First-principles data

Task: estimate the LDA result for NiTaF6 (C2/m) (on the lattice of PdTaF6).
Answer: net magnetic moment μ 0.12 Bohr magnetons per atom